First-principles data

## Gd2Co7-type La2Ni7 (0001), top layer La, then 3 Ni
DFT (r2SCAN) results
E_vac − E_F: 2.23 eV

## Ca2LaPd in No. 62
DFT (r2SCAN) results
volume magnetization μ_0M: 0.055 T
P(E_F): 12 %

## CaNb2Pt2 in Fmmm
DFT-PBEsol results
compression modulus: 128 GPa

## MnFePo2 in No. 49
r2SCAN+rVV10 results
site magnetic moment (max.): 4.05 μ_B
volume magnetization μ_0M: 0.00 T
energy of the lowest non-ferromagnetic order relative to the ferromagnetic state: -229 meV per magnetic atom

## Ga2TeSe in No. 160
HSE06+D3 results
lattice parameter a: 3.933 Å
unit-cell parameter c: 25.51 Å
D_calc: 5.046 g/cm^3
average nearest-neighbor distance ⟨d_NN⟩: 2.510 Å
distance from selenium to the closest atom in its first coordination shell: 2.515 Å
longest Se–X distance (X = first-shell neighbor): 2.515 Å

## SrYCuSe2S in No. 63
DFT (r2SCAN) results
electron Fröhlich coupling constant: 1.46
binding energy of the electron polaron: 40 meV
polaron effective mass m*_p (electron): 0.75 m₀
Fröhlich coupling constant α for holes: 1.64
hole-polaron binding energy E_b: 45 meV
effective mass of the hole polaron: 0.92 m₀

## Ta3MoN4 (110) in No. 10, 7.5 Å film
hybrid DFT (HSE06) results
computed E_gap: 0.00 eV

## NaPSe4 in No. 40
r2SCAN+rVV10 results
volume per atom: 27.0 A^3/atom

## Sr2Cu4BiAs3 in No. 115
DFT (r2SCAN) results
plasma frequency: 4.39 eV
root mean square (RMS) electron velocity on the Fermi surface: 7.61 ×10⁵ m/s
bulk resistivity × electron mean free path: 20.9 ×10⁻¹⁶ Ω m²
ħω_p,min: 1.43 eV
maximum plasma frequency: 5.28 eV
product of resistivity and electron mean free path along the most favourable axis: 14.7 ×10⁻¹⁶ Ω m²

## Zn2Si2AsP3 in No. 5
G0W0 from r2SCAN (with r2SCAN's spin-orbit coupling added) results
computed direct QP gap (G₀W₀+SOC): 2.03 eV
computed E_g,dir − E_g (G0W0+SOC): 0.00 eV

## MnBi2Te4 in No. 2, Ti_Bi (6-fold site), 1 in 8
DFT-PBEsol results
remark: not the ground state
lattice parameter a: 4.249 Å
b lattice parameter: 7.214 Å
unit-cell parameter c: 14.38 Å
mean dopant-site bond length (CN = 6): 2.839 Å
change in average atomic volume: -3.147 %

## rubidium lead fluoride in No. 161
DFT (r2SCAN) results
r2SCAN high-frequency relative permittivity: 2.64